DFT results

DFT-r2SCAN predicts that the 6H-SiC(0001)–ZrZn interface has an interface energy of 1.52 J/m². DFT-r2SCAN predicts that LaSe on InGaP2(110) has an interface energy of 0.28 J/m².